Simulation summary

Crystal  Space group  Theory  Remark  Magnetic moment [μB per formula unit]
CrLaS3  R-3, #148  DFT (LDA)  -  0.00
In2Ge2Te5  Imm2  r2SCAN+rVV10  -  0.00
CoIr5Si3  I-4m2  DFT (LDA)  doubtful  0.00
VBN2  P-6m2  DFT (LDA)  not the ground state; doubtful: it relaxed to a cell whose proportions differ from the given one's by over 8%  0.00
Nb6Sb2H  P-4m2  DFT (r2SCAN)  -  0.00
RhCs2Cl4IBr  I4mm, #107  DFT (r2SCAN)  another spin order may be lower  1.00
Zn12Mn  Im-3, #204  hybrid DFT (HSE06)  another spin order may be lower  3.97
GaTa3N  Cmcm, #63  DFT (r2SCAN)  -  0.00
CrMn3AgSe5  R3m, #160  DFT (r2SCAN)  the magnetic order is undecided  8.0
Mg3SiO5  R-3, #148  DFT (r2SCAN)  -  0.00
Fe2Te  C2/m, #12  DFT (PBEsol)  another spin order may be lower  4.46
V2SrBa2O6  I4/mmm, #139  PBE+U  -  0.00
CoFe3Pa2  Pmna, #53  DFT (r2SCAN)  the magnetic order is undecided  0.35
Cr4AlN3  P63/mmc  r2SCAN+rVV10  another spin order may be lower  10.42
TiNaCsO3  Cmcm, #63  hybrid DFT (HSE06)  -  0.00
red lead (Pb3O4)  -  DFT (r2SCAN)  -  0.00
Mn2CuKO6  Cmcm, #63  r2SCAN+U  the magnetic order is undecided  4.0
InBaSi  P3m1, #156  DFT (PBE)  -  0.00
CdI2-type MnI2  -  DFT (PBEsol)  in its own antiferromagnetic order  0.00
MoCs2F5  P4/mmm, #123  DFT (LDA)  not the ground state  3.00
ZrSnO3  C2/m  DFT (PBE)  -  0.00
PrKS2  R-3m, #166  vdW-DF2  other calculations of this phase find no net moment  2.0
NaLi2F3  P-3m1  DFT (r2SCAN)  -  0.00
VK2Se2S  P-1, #2  r2SCAN+rVV10  -  0.00